Calculated properties

At the PBE level, Sc6YN7 (space group Immm) shows a cell volume V of 336.2 Å³ and a number of atoms in the cell of 28.
According to r2SCAN, RbLiCdO2 (space group C2/m) has a cell volume V (Z = 4) of 324.6 Å³.